Simulation summary

## La2PtO4 in Cmce, holes
HSE06 with spin–orbit coupling results
Seebeck coefficient α for a doping density of 1e+18/cm³ at 900 K: 828 μV/K
Seebeck coefficient α for a doping density of 1e+19/cm³ at 900 K: 630 μV/K
Seebeck coefficient α for a doping density of 1e+20/cm³ at 900 K: 432 μV/K
Seebeck coefficient α for a doping density of 1e+21/cm³ at 900 K: 237 μV/K